Calculated properties

| compound | space group | theory | result |
|---|---|---|---|
| SrY2Pt9 | R-3m | r2SCAN | mean Bader atomic volume of strontium 16.8 Å3; mean Bader atomic volume of yttrium 14.6 Å3; mean Bader atomic volume of platinum 19.7 Å3 |
| BaAg4Zn2 | I4/mmm | r2SCAN | mean Bader atomic volume of barium 23.6 Å3; mean Bader atomic volume of silver 21.2 Å3; mean Bader atomic volume of zinc 16.8 Å3 |